Simulation summary

formula & space group & theory & remark & ΔE_f [eV atom⁻¹] \\
\hline
Mg2Sr3As4 & C2/m & r2SCAN+rVV10 & - & -1.18 \\
Ni2TeO3Cl2 & P2_1/m & r2SCAN+U+rVV10 & - & -1.13 \\
Re2Ta2S3Te5 & P3m1 & HSE06 & doubtful: it includes the strain energy of another functional's geometry & -0.28 \\
Ni12CuB5 & Immm & r²SCAN & - & -0.20 \\
PbCdAs2 & P-4m2 & vdW-DF2 & - & -0.01 \\
ScAl2CrN & P4/mmm & PET-OMat-S (machine-learned potential) & - & -0.14 \\
HgCd2Se3 & Cc & HSE06 & - & -0.62 \\
Hf3Nb3Pd2 & Immm & SevenNet-l3i5 (machine-learned potential) & - & -0.30 \\